Calculated properties

monoclinic AuAlS₂ [C2/c] by DFT-r2SCAN => S quadrupolar coupling constant CQ (absolute value) 10.4 MHz, highest ν_NQR(S) 5.18 MHz
tetragonal Ti₂CoIr₂PdAl₂ [P-4m2] by DFT-r2SCAN => Co quadrupolar coupling constant CQ (absolute value) 3.15 MHz, highest ν_NQR(Co) 0.674 MHz, Al-site Vzz -0.09 ×10²¹ V/m², Al-site field-gradient asymmetry parameter 0.25, Al quadrupolar coupling constant CQ (absolute value) 0.326 MHz, highest ν_NQR(Al) 0.097 MHz
orthorhombic La₅In₂Ga [Pbam] by DFT-r2SCAN => Ga quadrupolar coupling constant CQ (absolute value) 13.2 MHz, highest ν_NQR(Ga) 6.74 MHz
tetragonal HfTiRuRh [P4mm] by DFT-r2SCAN => Ti quadrupolar coupling constant CQ (absolute value) 0.614 MHz, highest ν_NQR(Ti) 0.132 MHz, Ru-site Vzz 0.04 ×10²¹ V/m², Ru-site field-gradient asymmetry parameter 0.00, Ru quadrupolar coupling constant CQ (absolute value) 0.496 MHz, highest ν_NQR(Ru) 0.149 MHz
Ba2Pd6ZnAs [C2/m] by DFT-r2SCAN => Zn quadrupolar coupling constant CQ (absolute value) 34.4 MHz, highest ν_NQR(Zn) 10.2 MHz, As-site Vzz -5.88 ×10²¹ V/m², As-site field-gradient asymmetry parameter 0.07, As quadrupolar coupling constant CQ (absolute value) 44.2 MHz, highest ν_NQR(As) 22.1 MHz
tetragonal CaMg₈Pd₄ [I4/mmm] by DFT-r2SCAN => Pd quadrupolar coupling constant CQ (absolute value) 161 MHz, highest ν_NQR(Pd) 48.3 MHz
RbGaPaCl6 [P-31c] by r²SCAN+rVV10 => Ga quadrupolar coupling constant CQ (absolute value) 5.96 MHz, highest ν_NQR(Ga) 2.98 MHz, Cl-site Vzz 4.26 ×10²¹ V/m², Cl-site field-gradient asymmetry parameter 0.56, Cl quadrupolar coupling constant CQ (absolute value) 8.41 MHz, highest ν_NQR(Cl) 4.42 MHz
CsNa2I3 [Immm] by r²SCAN+rVV10 => Na quadrupolar coupling constant CQ (absolute value) 0.887 MHz, highest ν_NQR(Na) 0.474 MHz